Simulation summary

[PBEsol+DMFT] Co₇Sn in Fm-3m, at the lattice parameters of Pd₇Sn: maximum long-time d-shell magnetic moment in the paramagnetic phase = 1.927 Bohr magnetons, largest instantaneous d-electron local moment = 2.007 Bohr magnetons
[PBEsol+DMFT] BaSrMnO₄ in I4mm: maximum long-time d-shell magnetic moment in the paramagnetic phase = 2.963 Bohr magnetons, largest instantaneous d-electron local moment = 3.167 Bohr magnetons